Sc2V4Al3C3 i-MAX phase
functional: r2SCAN meta-GGA
E above hull: 0.0 meV atom⁻¹
energy of cohesion: 5.69 eV atom⁻¹
DOS at the Fermi level: 0.61 per eV per atom
band-structure Sommerfeld coefficient γ_band: 17.3 mJ/(mol K²)
D_calc: 4.28 g/cm^3